DFT results

Ca3Fe2Ge3O12 (Ia-3d) was studied in r²SCAN+U, where its energy above the convex hull equals 0.0 meV per atom and its theoretical density equals 4.54 g/cm3.